Simulation summary

DFT (r2SCAN) predicts that TiCrMnIr (F-43m, no. 216) has an energy above hull of 0.0 meV/atom, a cohesive energy of 5.15 eV/atom, a states at Fermi level of 0.03 per eV per atom, an unenhanced Sommerfeld coefficient of 0.28 mJ/(mol K²), a density of 10.08 g/cm³ and a formation energy with spin-orbit coupling of -0.512 eV/atom.